First-principles data

crystal	symmetry	system	theory	remark	result
orthorhombic YAuOTe	Cmme	-	DFT (r2SCAN)	-	incompressibility 83 GPa
orthorhombic Y$_{4}$SbSe$_{2}$	Cmcm	-	r2SCAN+rVV10	-	electron occupation of the 4d subshell per yttrium atom 2.2; Y 4d-band center vs. E$_{F}$ (occupied states) -2.58 eV; electron occupation of the 5s subshell per antimony atom 1.5; Sb 5s-band center vs. E$_{F}$ (occupied states) -9.91 eV; electron occupation of the 5p subshell per antimony atom 3.8; Sb 5p-band center vs. E$_{F}$ (occupied states) -3.11 eV
trigonal MgZn$_{2}$O$_{3}$	P$\bar{3}$m1	-	r2SCAN shifted to the HSE06 gap	-	n$_{∞}$ 1.92; high-frequency dielectric constant 3.70; real refractive index (589 nm) 1.96; long-wavelength birefringence 0.002; birefringence at 589 nm 0.002; Abbe number (ν$_{d}$) 39
tetragonal Mn$_{4}$AlIn$_{3}$	I4/mmm	-	DFT-PBEsol	-	formation energy from the elements 0.17 eV/atom
hexagonal LaSeF	P6$_{3}$/mmc	point defect $\mathrm{F_{Se}}$, in the growth that favours it most	r2SCAN with HSE06 band edges	further charges may be stable	charge-state +1 formation energy (E$_{F}$ at the VB maximum) -1.08 eV; charge-state 0 formation energy (E$_{F}$ at the VB maximum) 1.52 eV
monoclinic La$_{2}$Y$_{2}$Co	C2/m	-	DFT (r2SCAN)	metallic, and in good metals electrons carry most of the heat	B/G ratio 2.71; longitudinal speed of sound 2.94 km s⁻¹; transverse acoustic velocity 1.46 km s⁻¹; average elastic wave velocity v$_{m}$ 1.64 km s⁻¹; θ$_{D}$ 156 K; minimum lattice contribution to the thermal conductivity 0.33 W/(m K)
tetragonal PdAg$_{8}$	I4/mmm	-	DFT-PBEsol	-	lowest zone-center optical phonon frequency (negative if imaginary) 100.4 cm⁻¹
monoclinic SrAgTaS$_{4}$	P2$_{1}$/m	-	r2SCAN+rVV10	-	energy above the convex hull 74 meV per atom; energy of cohesion 4.91 eV/atom; density 4.96 g/cm³; formation energy with SOC -1.226 eV/atom
hexagonal BaAuIn	P$\bar{6}$m2	-	DFT (r2SCAN)	-	reflectivity (450 nm) 48 %; reflectivity (550 nm) 57 %; reflectivity (633 nm) 58 %; reflectivity (650 nm) 58 %
C14H20N6NiS4	P-1	-	hybrid DFT (HSE06)	-	theoretical VBM–CBM gap 2.09 eV
monoclinic Sr$_{2}$Sn$_{3}$O$_{8}$	C2/m	-	DFT (r2SCAN)	-	c$_{v}$ at 298 K 0.386 kJ/(kg K)
rhombohedral AuCrTe$_{2}$	R$\bar{3}$m	-	r2SCAN+rVV10 shifted to the HSE06 gap	-	real part of the refractive index at 589 nm with the electric field perpendicular to c 3.49; refractive index for 589 nm light polarised parallel to the c-axis 4.42
Zr2B3	Cmcm	-	DFT (r2SCAN)	-	shear modulus of elasticity 186 GPa; E-modulus 431 GPa
trigonal Li$_{3}$Ni$_{4}$Ga$_{2}$	P$\bar{3}$m1	-	DFT (r2SCAN)	-	minimum anti-site pair energy 0.22 eV
rhombohedral NaGaCr$_{2}$O$_{4}$	R3m	-	r2SCAN+U	-	formation energy from the elements -2.06 eV/atom
cubic MgCo$_{2}$In	Fm$\bar{3}$m	-	DFT (r2SCAN)	-	near-Fermi-level density of states (DOS, window half-width ≈ 0.2 eV) 0.540 states/eV per atom; average v$_{F}$ 4.335 10⁵ m/s
C	-	$\mathrm{Mg_{i}}$ diffusion, diamond-cubic, q=+2	RPA+ on HSE06's orbitals	-	migration barrier in all three dimensions 2.14 eV
orthorhombic Ge$_{4}$Se$_{9}$	Pca2$_{1}$	point defect $\mathrm{N_{Se}}$, site 4a at 0.18 0.54 0.81, in the growth that favours it most	r2SCAN+rVV10 with HSE06 band edges	further charges may be stable	charge-state +2 formation energy (E$_{F}$ at the VB maximum) 3.04 eV; charge-state +1 formation energy (E$_{F}$ at the VB maximum) 2.67 eV; charge-state 0 formation energy (E$_{F}$ at the VB maximum) 3.41 eV; charge-state -1 formation energy (E$_{F}$ at the VB maximum) 3.90 eV
Ta3V2B6	Cmmm	-	DFT (r2SCAN)	-	elastic stiffness C11 623 GPa; elastic stiffness C12 130 GPa; elastic stiffness C13 167 GPa; elastic stiffness C22 619 GPa; elastic stiffness C23 160 GPa; elastic stiffness C33 533 GPa
trigonal KAgNpBr$_{6}$	P$\bar{3}$1c	-	r2SCAN+rVV10	-	hole effective mass m$_{h}$* in the (001) plane 5.6 m_0
tetragonal LiAgCrO$_{4}$	I$\bar{4}$	-	SG4	-	optical absorption threshold at 10 per micron 1.846 eV; R(589 nm) 30.01 %; real refractive index (589 nm) 2.998; optical constant k at λ = 589 nm 1.073; real refractive index (193 nm) 1.734; optical constant k at λ = 193 nm 1.010
orthorhombic YbNiGa$_{2}$	Cmcm	-	DFT (r2SCAN)	-	imaginary dielectric function ε$_{2}$ (interband only) at 0.5 eV 87; imaginary dielectric function ε$_{2}$ (interband only) at 0.75 eV 46; imaginary dielectric function ε$_{2}$ (interband only) at 1 eV 30; imaginary dielectric function ε$_{2}$ (interband only) at 1.25 eV 26; imaginary dielectric function ε$_{2}$ (interband only) at 1.5 eV 21; imaginary dielectric function ε$_{2}$ (interband only) at 2 eV 15
BaGa2Se4	Cccm	electrons	r2SCAN + SOC	-	thermopower at 600 K for a doping level of 1e+18 cm⁻³ -458 uV/K; thermopower at 600 K for a doping level of 1e+19 cm⁻³ -264 uV/K; thermopower at 600 K for a doping level of 1e+20 cm⁻³ -102 uV/K
a-Ga$_{0.11}$Ge$_{0.19}$Te$_{0.58}$Se$_{0.12}$	-	-	r2SCAN+rVV10	a learned potential made the glass; this method failed its lab check; its conductivities tend to be low	vibrational thermal conductivity at 100 K in the Allen–Feldman model 0.123 W/(m K); vibrational thermal conductivity at 150 K in the Allen–Feldman model 0.127 W/(m K); vibrational thermal conductivity at 200 K in the Allen–Feldman model 0.129 W/(m K); vibrational thermal conductivity at 250 K in the Allen–Feldman model 0.130 W/(m K); vibrational thermal conductivity at 400 K in the Allen–Feldman model 0.131 W/(m K); vibrational thermal conductivity at 500 K in the Allen–Feldman model 0.132 W/(m K)
monoclinic ZrVO$_{4}$	P2/c	(010) slab	DFT (r2SCAN)	-	surface energy per unit area 0.98 J/m²
tetragonal CaNbRu	P4/nmm	-	DFT (r2SCAN)	-	imaginary dielectric function ε$_{2}$ (interband only) at 3 eV 17; imaginary dielectric function ε$_{2}$ (interband only) at 5 eV 11
Sc2RhGe	P21/m	-	DFT (r2SCAN)	-	reflectivity (450 nm) 45 %; reflectivity (550 nm) 49 %; reflectivity (633 nm) 52 %; reflectivity (650 nm) 53 %
RbK2SbBr8	P-1	-	r2SCAN+rVV10	-	rubidium electric field gradient (V$_{zz}$) -3.36 ×10²¹ V/m²; Rb quadrupolar asymmetry parameter η$_{Q}$ 0.91; Rb quadrupolar coupling constant C$_{Q}$ (absolute value) 10.8 MHz; frequency of the uppermost Rb NQR line 6.13 MHz; potassium electric field gradient (V$_{zz}$) -1.50 ×10²¹ V/m²; K quadrupolar asymmetry parameter η$_{Q}$ 0.75
tetragonal Ti$_{3}$Pt$_{4}$Sb$_{4}$	I$\bar{4}$2m	n-type carriers	r2SCAN + SOC	The undoped crystal's own electrons and holes change the coefficient by 10 μV/K or more up to 10¹⁹ per cm³ at 900 K, and the second set's often at heavier doping and lower temperature too. Those values hang on the gap, and on giving electrons and holes the same relaxation time. HSE06 gives these bands a gap of 1.37 eV	max. power factor/τ (Seebeck magnitude ≥ 100 μV/K, T = 300 K) 5.1 ×10¹⁰ W/(m K² s)
olivine-type Mg2SiS4	Pnma	no spin	r2SCAN+rVV10	-	density 2.46 g/cm³; energy of cohesion 4.30 eV/atom
hexagonal Y$_{3}$Rh$_{2}$PtSn$_{3}$	P$\bar{6}$2m	-	DFT (r2SCAN)	-	unscreened Drude plasma frequency ħω_p 3.59 eV; unscreened plasma energy (minimum over polarisation directions) 2.71 eV; lowest plasmon excitation energy 14.15 eV; solar absorptance of an opaque sample 49 %; visible light transmittance of a 10 nm film 23 %; spectral width of the hyperbolic regime 0.00 eV
orthorhombic RuZn$_{5}$	Cmmm	recoil-free γ-ray resonance absorption by ruthenium-99	DFT (r2SCAN)	-	Ru Mössbauer shift δ (w.r.t. Ru metal) -0.64 mm/s; nuclear quadrupole coupling constant of ruthenium -0.42 mm/s; ruthenium electric field gradient (V$_{zz}$) -5.48 ×10²¹ V/m²; Ru quadrupolar asymmetry parameter η$_{Q}$ 0.25